Calculated properties

When LiCr2F6 (Pc) is calculated with r2SCAN, the unit cell volume (18 atoms) is 202.1 Å³.

We ran PET-OMat-S (machine-learned potential) on ThCoSn<sub>4</sub> (No. 63) (remark: doubtful: it relaxed to a cell whose proportions differ from the given one's by over 8%) and found that its unit cell volume is 564.9 Å³ and its number of formula units Z is 4.

When MnGaAl (No. 131) is calculated with HSE06 (remark: doubtful), the cell volume (6 atoms) is 107.2 Å³ and the volume per atom is 17.87 Å³.

We ran PBEsol on AgInPBr (No. 24) and found that its cell volume V is 441.8 Å³ and its number of atoms in the cell is 16.

We ran r2SCAN on Sc<sub>5</sub>GaS<sub>4</sub> (No. 87) and found that its volume of the conventional unit cell is 367.6 Å³ and its number of atoms in the cell is 20.

When Cs<sub>5</sub>CuBi<sub>2</sub> (No. 166) is calculated with r2SCAN+rVV10, the unit cell volume (hexagonal axes, Z = 3) is 1079 Å³.

We ran MACE-MPA-0+D3(BJ) (machine-learned potential) on Bi<sub>2</sub>S<sub>2</sub>Se (No. 71) and found that its cell volume V is 291.8 Å³ and its number of atoms in the cell is 10.

When LiSrScF<sub>6</sub> (No. 14) is calculated with r2SCAN, the cell volume V is 486.7 Å³, the number of atoms in the cell is 36 and the volume per atom is 13.52 Å³.

When cubic zirconium(IV) carbide is calculated with AM05, the cell volume (Z = 4) is 101.6 Å³ and the volume per atom is 12.70 Å³.

When Sc4ZrFe5 (P4/mmm) is calculated with MACE-MPA-0 (machine-learned potential), the unit cell volume (10 atoms) is 157.0 Å³.

We ran HSEsol on Ca<sub>3</sub>PN<sub>3</sub> (No. 123) and found that its cell volume is 104.9 Å³, its number of atoms in the cell is 7 and its volume per atom is 14.99 Å³.

When FeAg<sub>3</sub>F<sub>7</sub> (No. 65) is calculated with SCAN+rVV10, the unit cell volume is 300.7 Å³ and the number of formula units Z is 2.

When Mn<sub>3</sub>PtNi<sub>4</sub> (No. 139) is calculated with SevenNet-0 (machine-learned potential) (remark: doubtful: it relaxed to a cell whose proportions differ from the given one's by over 8%), the unit cell volume is 202.6 Å³ and the number of formula units Z is 2.

When HfV<sub>4</sub>C<sub>3</sub> (No. 194) is calculated with PBEsol, the unit cell volume is 175.0 Å³ and the number of formula units Z is 2.

When CuGa3As2Te2 (P-4m2) is calculated with PET-MAD-S 1.6 (machine-learned potential), the unit cell volume (8 atoms) is 200.7 Å³.

We ran r2SCAN on Sc<sub>2</sub>PtAu (No. 38) and found that its cell volume V (8 atoms) is 153.9 Å³.